Calculated properties

| crystal | symmetry | theory | result |
|---|---|---|---|
| K2AgSnCl8 | P-1 | r2SCAN+rVV10 | average Bader volume of K 20.9 Å^3; average Bader volume of Ag 18.2 Å^3; average Bader volume of Sn 12.5 Å^3; average Bader volume of Cl 31.7 Å^3 |
| CsPtSn2 | Cmcm | r²SCAN | average Bader volume of Cs 37.6 Å^3; average Bader volume of Pt 28.3 Å^3; average Bader volume of Sn 29.9 Å^3 |
| BaPtAg2 | R3m | r²SCAN | average Bader volume of Ba 28.9 Å^3; average Bader volume of Pt 27.9 Å^3; average Bader volume of Ag 23.4 Å^3 |
| SrFe2OSe2 | Pmmn | r²SCAN | average Bader volume of Sr 18.2 Å^3; average Bader volume of Fe 13.5 Å^3; average Bader volume of O 15.6 Å^3; average Bader volume of Se 31.7 Å^3 |
| Ag5GeO4 | P21/c | r²SCAN | average Bader volume of Ag 17.6 Å^3; average Bader volume of Ge 7.6 Å^3; average Bader volume of O 12.5 Å^3 |
| La13Mg2 | P-1 | r²SCAN | average Bader volume of La 36.4 Å^3; average Bader volume of Mg 31.1 Å^3 |
| RbMnSe2 | I-4m2 | r2SCAN+rVV10 | average Bader volume of Rb 26.1 Å^3; average Bader volume of Mn 14.1 Å^3; average Bader volume of Se 35.3 Å^3 |
| BaCa2Mg2 | P4/mbm | r²SCAN | average Bader volume of Ba 37.1 Å^3; average Bader volume of Ca 20.2 Å^3; average Bader volume of Mg 52.5 Å^3 |
| PdPt4Zn2 | R-3m | r²SCAN | average Bader volume of Pd 14.8 Å^3; average Bader volume of Pt 16.8 Å^3; average Bader volume of Zn 10.4 Å^3 |
| C10H9Cl2HgN3 | P-1 | r2SCAN+rVV10 | average Bader volume of Hg 21.1 Å^3; average Bader volume of C 10.1 Å^3; average Bader volume of N 12.8 Å^3; average Bader volume of H 5.8 Å^3; average Bader volume of Cl 31.7 Å^3 |
| FeRuRhSn | F-43m | r²SCAN | average Bader volume of Fe 10.8 Å^3; average Bader volume of Ru 17.1 Å^3; average Bader volume of Rh 17.0 Å^3; average Bader volume of Sn 14.9 Å^3 |
| Y5PtGa2 | I4/mcm | r²SCAN | average Bader volume of Y 19.1 Å^3; average Bader volume of Pt 44.0 Å^3; average Bader volume of Ga 30.8 Å^3 |
| Cs2Ag2UTe4 | C2/m | r2SCAN+rVV10 | average Bader volume of Cs 38.7 Å^3; average Bader volume of Ag 22.3 Å^3; average Bader volume of U 22.8 Å^3; average Bader volume of Te 42.6 Å^3 |
| Y2CuGe6 | Amm2 | r²SCAN | average Bader volume of Y 15.7 Å^3; average Bader volume of Cu 14.2 Å^3; average Bader volume of Ge 21.6 Å^3 |
| Cs2TlMoCl6 | Fm-3m | r2SCAN+U+rVV10 | average Bader volume of Cs 41.1 Å^3; average Bader volume of Tl 27.8 Å^3; average Bader volume of Mo 13.9 Å^3; average Bader volume of Cl 32.8 Å^3 |
| Mg5Rh2 | P6_3/mmc | r²SCAN | average Bader volume of Mg 7.4 Å^3; average Bader volume of Rh 44.9 Å^3 |
| Nb2Co2Pd | P4/mbm | r²SCAN | average Bader volume of Nb 13.2 Å^3; average Bader volume of Co 13.4 Å^3; average Bader volume of Pd 18.0 Å^3 |
| BaRhSn | P2_13 | r²SCAN | average Bader volume of Ba 29.7 Å^3; average Bader volume of Rh 28.9 Å^3; average Bader volume of Sn 31.2 Å^3 |
| CaVSi2O7 | C2 | r2SCAN+U | average Bader volume of Ca 11.5 Å^3; average Bader volume of V 7.0 Å^3; average Bader volume of Si 2.8 Å^3; average Bader volume of O 14.2 Å^3 |
| BaPtAuZn2 | I4mm | r²SCAN | average Bader volume of Ba 25.2 Å^3; average Bader volume of Pt 26.8 Å^3; average Bader volume of Au 27.0 Å^3; average Bader volume of Zn 15.3 Å^3 |
| RaGa2SiSe6 | P1 | r2SCAN+rVV10 | average Bader volume of Ra 32.7 Å^3; average Bader volume of Ga 14.2 Å^3; average Bader volume of Si 8.3 Å^3; average Bader volume of Se 32.8 Å^3 |
| Ti2Nb4C3P3 | C2/c | r²SCAN | average Bader volume of Ti 8.7 Å^3; average Bader volume of Nb 12.1 Å^3; average Bader volume of C 12.4 Å^3; average Bader volume of P 18.8 Å^3 |
| Sr4Nb5O15 | C2/m | r²SCAN | average Bader volume of Sr 16.2 Å^3; average Bader volume of Nb 9.4 Å^3; average Bader volume of O 13.7 Å^3 |
| Zr3NbC4 | Cmmm | r²SCAN | average Bader volume of Zr 11.3 Å^3; average Bader volume of Nb 11.4 Å^3; average Bader volume of C 13.8 Å^3 |